DFT results

[DFT (r2SCAN)] Sc2Fe in P-1: crystal density = 4.07 g/cm3, energy above the lowest-energy combination of other phases = 110 meV per atom, atomisation energy per atom = 4.21 eV/atom, N(EF) = 0.66 per eV per atom
[r2SCAN+rVV10] Sc3BiSeTe5 in Cm: crystal density = 5.821 g/cm3, mean nearest-neighbour distance = 2.872 angstrom, cell parameter a = 20.53 angstrom, unit-cell edge length b = 4.113 angstrom, cell length c = 7.212 angstrom, lattice angle β of the conventional cell = 96.24 °
[DFT (r2SCAN)] Ca16MnSi7O32 in P1: crystal density = 3.37 g/cm3, energy above the lowest-energy combination of other phases = 37 meV per atom, atomisation energy per atom = 6.09 eV/atom
[DFT (r2SCAN)] Sr4Hg3Tl in I4/mmm: crystal density = 7.56 g/cm3, energy above the lowest-energy combination of other phases = -2 meV per atom, atomisation energy per atom = 1.90 eV/atom, N(EF) = 0.53 per eV per atom
[r2SCAN+U] CuMoO4 in P2_1: crystal density = 5.32 g/cm3, energy above the lowest-energy combination of other phases = 80 meV per atom
[DFT (r2SCAN)] Cu3Au-type PdCu3, -1.5% uniaxial strain parallel to [110]: crystal density = 9.973 g/cm3, mean nearest-neighbour distance = 2.561 angstrom, minimum first-shell distance around Pd = 2.561 angstrom, maximum distance from Pd to its first-shell neighbors = 2.603 angstrom, avg. transverse strain εT = 0.497 %
[DFT (r2SCAN)] Au5Cd4 in I4/mmm (remark: doubtful): crystal density = 14.09 g/cm3
[r2SCAN+rVV10] YZn3GaBi4 in P1: crystal density = 8.67 g/cm3, energy above the lowest-energy combination of other phases = 78 meV per atom, atomisation energy per atom = 2.72 eV/atom, N(EF) = 0.23 per eV per atom
[DFT (r2SCAN)] amorphous iron-tungsten-boron alloy (67 at.% Fe, 13 at.% W and 20 at.% B) (remark: a learned potential made the glass): mass per unit volume = 9.509 g/cm3, mean coordination number (MCN) = 12.22, mean bond length = 2.522 angstrom, formation energy per atom = 0.106 eV/atom
[r2SCAN+U] Ba4Mn4MoO3(PO4)(P2O7)3 in P1: crystal density = 4.28 g/cm3
[DFT (r2SCAN)] Sc2ZrN3 in P-3m1: crystal density = 5.33 g/cm3, energy above the lowest-energy combination of other phases = 11 meV per atom, atomisation energy per atom = 6.82 eV/atom, N(EF) = 0.16 per eV per atom
[DFT (r2SCAN)] BaRhAl4Si2 in P4/mmm: crystal density = 4.404 g/cm3, mean nearest-neighbour distance = 2.611 angstrom, cell parameter a = 4.288 angstrom, cell length c = 8.292 angstrom, mean distance between the barium site and the 16 closest atoms = 3.395 angstrom
[DFT (r2SCAN)] Sr6Zn2Al in Immm: crystal density = 3.30 g/cm3
[DFT (r2SCAN)] Ta2MoAl8Ni in P3m1: crystal density = 6.813 g/cm3, mean nearest-neighbour distance = 2.563 angstrom, cell parameter a = 5.109 angstrom, cell length c = 7.897 angstrom, average distance from the Al site to its first coordination shell = 2.764 angstrom
[DFT (r2SCAN)] ZnBe3Te4 in P-43m: crystal density = 5.19 g/cm3, energy above the lowest-energy combination of other phases = 16 meV per atom, atomisation energy per atom = 3.22 eV/atom
[r2SCAN+rVV10] a-Ti-Lu-Zr-O (cation ratio Ti:Lu:Zr = 48:40:12) (remark: a learned potential made the glass): mass per unit volume = 6.422 g/cm3, modulus of elasticity = 117.822 GPa, average cation CN = 6.085, mean bond length = 2.101 angstrom, formation energy per atom = -3.554 eV/atom
[r2SCAN+rVV10] Cs5InTe4 in P-42m: crystal density = 3.17 g/cm3, atomisation energy per atom = 2.63 eV/atom
[r2SCAN+U] FeTi(BO3)2 in P-31c: crystal density = 3.90 g/cm3, energy above the lowest-energy combination of other phases = 20 meV per atom
[DFT (r2SCAN)] GdNbO4 in C2/c: crystal density = 6.85 g/cm3, energy above the lowest-energy combination of other phases = -112 meV per atom, atomisation energy per atom = 7.03 eV/atom
[r2SCAN+rVV10] amorphous germanium-selenium-sulfur (18 at.% Ge, 24 at.% Se and 58 at.% S) (remark: a learned potential made the glass): volumetric mass density = 2.98 g/cm3
[DFT (r2SCAN)] Nb2Mo2C3 in Cmmm: crystal density = 8.26 g/cm3, atomisation energy per atom = 7.07 eV/atom, N(EF) = 0.424 per eV per atom
[DFT (r2SCAN)] MgCu2SiTe4 in Amm2: crystal density = 5.107 g/cm3, mean nearest-neighbour distance = 2.563 angstrom, cell parameter a = 4.380 angstrom, unit-cell edge length b = 8.593 angstrom, cell length c = 11.92 angstrom, mean distance between the silicon site and the 4 closest atoms = 2.640 angstrom
[r2SCAN+rVV10] PtWCl6 in P-1: crystal density = 4.56 g/cm3, energy above the lowest-energy combination of other phases = 136 meV per atom, atomisation energy per atom = 3.64 eV/atom
[DFT (r2SCAN)] Sc2TiO5 in Cmc2_1: crystal density = 3.62 g/cm3, atomisation energy per atom = 7.03 eV/atom